C5H5CoN5O3 (P-1), (010) surface plane, terminated by N over H by r²SCAN+rVV10 => isotropic surface stress f (tensile positive) 0.2 N/m
M'-yttrium orthotantalate (P2/c), (010) surface plane, terminated by 2 O over Y by r²SCAN => isotropic surface stress f (tensile positive) 1.4 N/m